DFT results

EAM (force field) gives Ta5Mo3 (P4/mmm) a mean atomic volume of 17 Å3/atom.

r2SCAN gives Sr3Ca3Ga4 (Amm2) a bulk elastic modulus of 30 GPa.

r2SCAN+rVV10 gives the cubic CuI(110)/hexagonal CdS(11-20) interface a W_sep of 0.315 J/m2, a shortest nearest-neighbour distance across the interface of 2.17 Å and a potential step due to the interface dipole of 0.179 eV.

r2SCAN+rVV10 shifted to the HSE06 gap gives HgGeF3 (P-1) a calculated absorption onset energy minus bandgap of 0.15 eV, a direct absorption edge (α = 10 μm⁻¹) of 1.57 eV and a theoretical maximum power conversion efficiency of a 0.5 μm thick solar cell from direct absorption of 28.4 %.

r2SCAN with HSE06 band edges predicts that antisite cadmium on the magnesium sublattice (CdMg) in Mg4CdS5 (I-4m2) (on the 4e position, fractional coordinates 0, 0, 0.2) has a (+/0) charge transition level above the VBM of 0.03 eV and a (+/0) charge transition level below the CBM of 3.71 eV.

r2SCAN with HSE06 band edges gives Eu on La's site in LaSiBO5 (P31) a zero-phonon line (ZPL) for electron capture at q = 0 of 3.68 eV, a relaxation energy for electron capture in charge state 0 of 0.83 eV, an average vibrational quantum for electron capture by a centre of charge 0 of 70 meV, a S (Huang–Rhys, lower bound) for e⁻ capture at q = 0 of 11.9, a classical NMP barrier (e⁻ capture, initial charge state 0) of 2.45 eV and a peak emission energy Eem for electron capture at charge 0 (if radiative) of 2.85 eV.

HSE06 gives Y6GeTe5 (C2/m) a calculated band gap with SOC of 0.00 eV.

PBEsol predicts that CsF2(001) surface (I4/mmm) (d_slab = 7.1 Å) has an electron work function of 7.0 eV.